Computed values

Task: estimate the SevenNet-l3i5 (machine-learned potential) result for monoclinic K4HfZrF12 (space group C2, #5).
Answer: unit cell volume 544.3 Å³ and number of formula units Z 2

Q: What does r2SCAN+U give for rhombohedral CoFe2TcO6 (space group R3, #146)?
A: The cell volume V (hexagonal axes, 30 atoms) is 313.5 Å³.

Task: estimate the r2SCAN+rVV10 result for CdBeO2 (space group Pna21).
Answer: unit-cell volume 166.6 Å³ and number of formula units Z 4

Task: estimate the r2SCAN+D3(BJ) result for S (space group P3221).
Answer: unit cell volume 214.5 Å³ and number of atoms in the cell 9

Task: estimate the DFT (r2SCAN) result for rhombohedral Ba3Gd4O9 (space group R3, #146).
Answer: unit cell volume (hexagonal axes) 849.1 Å³ and number of formula units Z 3

Task: estimate the DFT (r2SCAN) result for tetragonal BaCaTi2O6 (space group P4/mmm, #123).
Answer: unit cell volume 121.2 Å³, number of formula units Z 1 and volume per atom 12.12 Å³

Q: What does AM05 give for orthorhombic YZnSn (space group Ima2, #46)?
A: The unit cell volume (12 atoms) is 265.6 Å³.

Task: estimate the SCAN+rVV10 result for AgCuHgSiSe4 (space group I-4).
Answer: cell volume 377.5 Å³ and number of atoms in the cell 16

Task: estimate the hybrid DFT (HSE06) result for Li3ErBi2 (space group P-3m1).
Answer: unit cell volume (6 atoms) 133.7 Å³

Q: What does DFT (LDA) give for cubic Ti3Cu (space group Pm-3m, #221)?
A: The cell volume V is 58.27 Å³ and the number of formula units Z is 1.

Q: What does DFT (r2SCAN) give for hexagonal Ba3SnN (space group P63/mmc, #194)?
A: The volume of the unit cell (10 atoms) is 345.0 Å³.

Q: What does SevenNet-l3i5 (machine-learned potential) give for NiAs-type NiBi (space group P63/mmc, #194)?
A: The cell volume V is 79.04 Å³ and the number of formula units Z is 2.

Q: What does SevenNet-0 (machine-learned potential) give for tetragonal ZrPd2Cu (space group I4/mmm, #139)?
A: The cell volume is 128.2 Å³, the number of atoms in the cell is 8 and the volume per atom is 16.02 Å³.

Task: estimate the r2SCANh result for monoclinic LiCo2FeS4 (space group C2, #5).
Answer: volume of the conventional unit cell (32 atoms) 615.0 Å³ and volume per atom 19.22 Å³

Q: What does DFT (PBE) give for wurtzite ZnO (space group P63mc, #186)?
A: The volume of the unit cell is 49.19 Å³ and the number of formula units Z is 2.

Task: estimate the DFT (r2SCAN) result for cubic KTlTa2O6 (space group Fm-3m, #225).
Answer: conventional cell volume 519.2 Å³ and number of formula units Z 4

Q: What does hybrid DFT (HSE06) give for orthorhombic CaGe2O5 (space group Pbam, #55)?
A: The volume of the conventional unit cell (Z = 4) is 347.5 Å³ and the volume per atom is 10.86 Å³.

Q: What does AM05 give for CsCl-type RhGa?
A: The cell volume (Z = 1) is 26.76 Å³ and the volume per atom is 13.38 Å³.

Q: What does DFT (r2SCAN) give for W3ReGeAs5 (space group Cm)?
A: The cell volume V (20 atoms) is 345.4 Å³.

Q: What does hybrid DFT (HSE06) give for orthorhombic Ba2CaO3 (space group Immm, #71)?
A: The conventional cell volume is 223.6 Å³ and the number of formula units Z is 2.

Task: estimate the DFT (PBE) result for Ni2Si (space group I4/mmm).
Answer: cell volume (6 atoms) 75.18 Å³ and volume per atom 12.53 Å³

Task: estimate the r2SCAN+rVV10 result for orthorhombic Ga(NH3)F3 (space group Aem2, #39).
Answer: cell volume V (32 atoms) 281.3 Å³

Task: estimate the DFT (PBEsol) result for tetragonal Ti7Bi (space group I4/mmm, #139).
Answer: cell volume V 279.7 Å³ and number of atoms in the cell 16

Q: What does DFT (r2SCAN) give for orthorhombic TiCu3 (space group Pmmn, #59)?
A: The unit cell volume is 100.8 Å³ and the number of formula units Z is 2.

Task: estimate the DFT (PBEsol) result for orthorhombic HfSnSe4 (space group Cmmm, #65).
Answer: unit-cell volume 315.2 Å³, number of formula units Z 2 and volume per atom 26.27 Å³

Q: What does r2SCAN0 give for B2O3-I?
A: The volume of the conventional unit cell is 135.0 Å³ and the number of formula units Z is 3.

Q: What does DFT (r2SCAN) give for orthorhombic La2Zn5Sn (space group Cmcm, #63)?
A: The cell volume is 690.9 Å³ and the number of formula units Z is 4.

Q: What does r2SCAN+U give for BaCu3Ni4(P2O7)4 (space group P2)?
A: The volume of the unit cell is 486.6 Å³, the number of formula units Z is 1 and the volume per atom is 11.06 Å³.

Q: What does PBEsol+D3 give for orthorhombic Zn4STe3 (space group Pmm2, #25)?
A: The conventional cell volume (8 atoms) is 204.2 Å³ and the volume per atom is 25.52 Å³.

Q: What does DFT (r2SCAN) give for orthorhombic KBaSi4 (space group C2221, #20)?
A: The cell volume is 597.8 Å³, the number of formula units Z is 4 and the volume per atom is 24.91 Å³.

Q: What does DFT (r2SCAN) give for RbCsZn2P2 (space group P-3m1)?
A: The volume of the conventional unit cell is 163.3 Å³ and the number of formula units Z is 1.

Q: What does r2SCAN+SOC give for orthorhombic YC (space group Cmcm, #63)?
A: The cell volume is 129.5 Å³ and the number of atoms in the cell is 8.